DFT results

DFT (r2SCAN) run on AgF6InZn in P-31c finished: ε_s = 6
r²SCANh run on ErBiO3 in R3c finished: ε_s = 20
revPBE+D3 run on BaZnF4 in Cmc21 finished: ε_s = 14
BLYP run on LiZnPO4 in Cc finished: ε_s = 6
r²SCAN and HSE06 run on AuF6Ir in P-1 finished: ε_s = 7
DFT-PBEsol run on CaGa2Se2Te2 in C2 finished: ε_s = 13
DFT-PBEsol run on indium(III) phosphide (InP) in P42/mnm (remark: doubtful) finished: ε_s = 13; vs expt.: InP (cubic, F-43m): static permittivity = 12.35
DFT-PBEsol run on Cl4La4SSe3 in Pm (remark: doubtful) finished: ε_s = 19
r²SCAN and r²SCAN+rVV10 run on Y2Te3 in Fddd finished: ε_s = 16
DFT (r2SCAN) run on BS2Tl in R-3m finished: ε_s = 18
DFT-PBEsol run on HgP2 in Pna21, under uniaxial strain of -1.5% in the [001] direction finished: ε_s = 16
DFT-PBEsol run on rutile (titania) (remark: doubtful: two programs disagree under PBEsol) finished: ε_s = 641; vs expt.: static permittivity = 100 (rutile, 298 K)